{"compound": "Ga4AlBSb6", "space_group": "P3m1, #156", "method": "DFT-PBEsol", "cell volume (Z = 1) [Å³]": 321.7}